DFT results

S (P21/c), at 3 GPa | HSE06+D3 | unit-cell parameter a 10.17 Å | cell length b 6.975 Å | c lattice constant 14.49 Å | volumetric mass density 2.408 g/cm^3 | ⟨d$_{NN}$⟩ 2.025 Å | smallest first-neighbour distance of sulfur 2.022 Å [experiment: S (S8 molecular solid, Fddd) at ambient pressure: density 2.07 g/cm³ (298 K)]